{"compound": "Er2RhSi3", "space_group": "P63/mmc", "system": "(10-12) surface", "method": "r²SCAN+rVV10", "surface energy γ [J/m^2]": 1.87}